Computed values

rhombohedral MnNi4Ga3 (space group R-3m, rhombohedral)
functional: r2SCAN
spectral width of the indefinite-permittivity range: 0.00 eV
average interband ε₂ between 800 and 2500 nm: 22

tetragonal Y4RuRh2 (space group I4/mmm, tetragonal)
functional: r2SCAN
spectral width of the indefinite-permittivity range: 0.00 eV
average interband ε₂ between 800 and 2500 nm: 33

orthorhombic YAgIn6 (space group Cmmm, orthorhombic)
functional: r2SCAN
spectral width of the indefinite-permittivity range: 0.00 eV
average interband ε₂ between 800 and 2500 nm: 73

orthorhombic ScIrPtZn (space group Pmmm, orthorhombic)
functional: r2SCAN
spectral width of the indefinite-permittivity range: 0.00 eV
average interband ε₂ between 800 and 2500 nm: 34

orthorhombic LaAu3Sn2 (space group Immm, orthorhombic)
functional: r2SCAN
spectral width of the indefinite-permittivity range: 0.00 eV
average interband ε₂ between 800 and 2500 nm: 48

tetragonal Ca2Cu4AgGa3 (space group P-4m2, tetragonal)
functional: r2SCAN
spectral width of the indefinite-permittivity range: 0.00 eV
average interband ε₂ between 800 and 2500 nm: 39

tetragonal YIr2Ge2 (space group P4/nmm, tetragonal)
functional: r2SCAN
spectral width of the indefinite-permittivity range: 0.00 eV
average interband ε₂ between 800 and 2500 nm: 32

tetragonal Ca7Ni4Sn13 (space group P4/m, tetragonal)
functional: r2SCAN
spectral width of the indefinite-permittivity range: 0.00 eV
average interband ε₂ between 800 and 2500 nm: 38

orthorhombic BaRhSb2 (space group Cmcm, orthorhombic)
functional: r2SCAN+rVV10
spectral width of the indefinite-permittivity range: 0.00 eV
average interband ε₂ between 800 and 2500 nm: 24

hexagonal Hf2ZrZn6 (space group P6/mmm, hexagonal)
functional: r2SCAN
spectral width of the indefinite-permittivity range: 0.00 eV
average interband ε₂ between 800 and 2500 nm: 19

Mg2ZnInGa (space group P21/m)
functional: r2SCAN
spectral width of the indefinite-permittivity range: 0.00 eV
average interband ε₂ between 800 and 2500 nm: 61

trigonal Sr2IrZn6 (space group P-3m1, trigonal)
functional: r2SCAN
spectral width of the indefinite-permittivity range: 0.00 eV
average interband ε₂ between 800 and 2500 nm: 49

tetragonal NiRhPd (space group I4mm, tetragonal)
functional: r2SCAN
spectral width of the indefinite-permittivity range: 0.00 eV
average interband ε₂ between 800 and 2500 nm: 65

ThHg2 (space group P63/mmc)
functional: r2SCAN
spectral width of the indefinite-permittivity range: 0.00 eV
average interband ε₂ between 800 and 2500 nm: 37

CaCu5-type lanthanum pentanickel
functional: r2SCAN
spectral width of the indefinite-permittivity range: 0.00 eV
average interband ε₂ between 800 and 2500 nm: 43

orthorhombic Mg6Pd5As (space group Immm, orthorhombic)
functional: r2SCAN
spectral width of the indefinite-permittivity range: 0.00 eV
average interband ε₂ between 800 and 2500 nm: 47